NiPtO<sub>4</sub> (No. 65) | r²SCAN+U | states at the Fermi level per eV per atom of its element (Ni 3d) 0.068 | states at the Fermi level per eV per atom of its element (Pt 5d) 0.17 | states at the Fermi level per eV per atom of its element (O 2p) 0.10
Sr<sub>2</sub>Ir<sub>2</sub>Sn (No. 15) | LDA (remark: doubtful: it includes the strain energy of another functional's geometry) | energy of formation -0.49 eV/atom
AuSbAs (P213), at 1 GPa | PBEsol | volume 22.0 Å³/atom
Ti<sub>4</sub>IrCu (No. 123) | PBEsol | density of states within about 0.2 eV of the Fermi level 0.543 states/eV per atom | shear modulus (Hill average) 77.06 GPa | Young's modulus (Hill average) 199.3 GPa | elastic constant C11 275.6 GPa | elastic constant C12 102.5 GPa | elastic constant C13 127.4 GPa
Be<sub>2</sub>GeSiAs<sub>4</sub> (No. 82), Si-on-Ge antisite, growth conditions giving the lowest defect formation energy | r²SCAN with HSE06 band edges | formation energy with Fermi level at valence band top (charge 0) 0.01 eV
MgCd3O4 (Pmmm) | PBEsol | lowest optical phonon at the zone centre (negative if imaginary) 75.54 cm⁻¹
Y<sub>2</sub>Cu<sub>2</sub>O<sub>5</sub> (No. 84) | PBEsol | elastic constant C33 371.7 GPa | elastic constant C44 31.23 GPa | Poisson's ratio (Hill average) 0.352 | longitudinal speed of sound in a polycrystal 6.137 km/s | transverse speed of sound in a polycrystal 2.934 km/s | elastic Debye temperature 434.1 K
VW<sub>2</sub>Mo (No. 216) | r2SCAN | mean Bader charge (V) 0.85 e | mean Bader charge (W) -0.38 e | mean Bader charge (Mo) -0.09 e
Ca<sub>2</sub>Ni<sub>4</sub>GaSi<sub>3</sub> (No. 115) | r2SCAN (remark: metallic, and in good metals electrons carry most of the heat) | bulk over shear modulus 2.33 | longitudinal sound speed 5.99 km/s | transverse sound speed 3.13 km/s | mean sound speed 3.50 km/s | Debye temperature 420 K | minimum lattice thermal conductivity 1.1 W/(m K)
YbMgAu (No. 62) | r2SCAN (remark: metallic, and in good metals electrons carry most of the heat) | bulk over shear modulus 2.42 | longitudinal sound speed 3.17 km/s | transverse sound speed 1.64 km/s | mean sound speed 1.83 km/s | Debye temperature 192 K | minimum lattice thermal conductivity 0.45 W/(m K)
AgPtTe<sub>4</sub> (No. 10) | r²SCAN+rVV10 | nearest neighbours (Pt–Te) 2.69 Å | nearest neighbours (Ag–Te) 2.81 Å
C<sub>14</sub>H<sub>12</sub>O<sub>8</sub>S<sub>4</sub> (No. 2) | r²SCAN+rVV10 | elastic constant (C11) 33.2 GPa | elastic constant (C12) 13.0 GPa | elastic constant (C13) 9.8 GPa | elastic constant (C22) 17.0 GPa | elastic constant (C23) 7.6 GPa | elastic constant (C33) 25.5 GPa
Tb<sub>3</sub>SbO<sub>7</sub> (No. 63) | r2SCAN | electronic permittivity 3.99 | ionic permittivity 26.6 | refractive index 2.00 | birefringence 0.008 | reflectance below the gap 0.111 | electronic polarisability 17.5 Å³ per formula unit
ZrNi<sub>2</sub>Zn (No. 194) | r2SCAN | volume 14.3 Å³/atom
LaRuSbO6 (P312), (11-20) surface, 5.3 Å film | PBEsol | largest spin moment on one atom 0.240 μB
KAlBr4 (Pnna) | r²SCAN+rVV10 | isochoric specific heat at 298 K 0.365 J/(g K)